Calculated properties

| crystal | symmetry | theory | result |
|---|---|---|---|
| alpha-Li2O | - | DFT-PBEsol | lowest optical phonon frequency at Γ (imaginary shown as negative) 450.5 cm⁻¹ |
| Ag3La | Fm-3m | DFT-PBEsol | C11 78.72 GPa; C12 74.05 GPa; C44 -2.90 GPa; maximum zone-centre phonon frequency ω_max of the modelled cell 138.7 cm⁻¹ |
| tetragonal Fe2ThSi2 | I4/mmm | DFT (r2SCAN) | magnetic moment per atom 0.00 μB/atom |
| orthorhombic Ga8Ca3 | Immm | DFT (r2SCAN) | mass density 4.81 g/cm^3; energy relative to the most stable decomposition products 4 meV/atom; E_coh per atom 3.15 eV/atom; DOS(E_F) 0.32 per eV per atom |